crystal  space group  theory  result
Al3P2As  Imm2  PET-OMat-S+D3(BJ) (machine-learned potential)  volume of the unit cell (12 atoms) 252.5 Å³; volume per atom 21.04 Å³
HfPbO₂S  P4/mmm  DFT (PBE)  volume of the conventional unit cell 89.07 Å³; number of atoms in the cell 5; volume per atom 17.81 Å³
thallium monosulfide  P6₃/mmc  r2SCAN+rVV10  conventional cell volume (8 atoms) 221.6 Å³
BiGe₄Te₅  Immm  r2SCAN+rVV10  volume of the conventional unit cell (20 atoms) 553.0 Å³
Al₁₂Ni₇La₂  P-6  r2SCAN meta-GGA  volume of the conventional unit cell (Z = 1) 322.3 Å³
zincblende aluminium nitride  -  DFT (PBE)  unit cell volume 85.79 Å³; number of atoms in the cell 8
CdZn5Se4Te2  P31m  PET-MAD-S 1.6+D3(BJ) (machine-learned potential)  unit cell volume (12 atoms) 301.4 Å³
Hg₆CdSeTe₆  Imm2  CAM-B3LYP  conventional cell volume 967.6 Å³; number of atoms in the cell 28